PBEsol gives Co₃Fe₃Pd₂Pt₂ (Pmn2₁) (superlattice, 2/2 stacking) a volume of 12.7 Å³ per atom.

r2SCAN gives Ge₄IrRh (C2/c) an absorption of a small sphere in water (400 to 700 nm) of 21 μm²/μm³ and an absorption of a small sphere in water (700 to 1350 nm) of 4.5 μm²/μm³.

r2SCAN predicts that BiGePd₆Sr₂ (C2/m) has a reflectance (450 nm) of 52 %, a reflectance (550 nm) of 51 %, a reflectance (633 nm) of 49 % and a reflectance (650 nm) of 49 %.

r2SCAN gives Y2FeCuC (P4/mmm) a plasma frequency of 2.76 eV, a rms Fermi velocity of 3.67 ×10⁵ m/s, a resistivity times mean free path of 25.3 ×10⁻¹⁶ Ω m², a lowest plasma frequency of 2.71 eV, a highest plasma frequency of 2.85 eV and a resistivity times mean free path along best axis of 24.4 ×10⁻¹⁶ Ω m².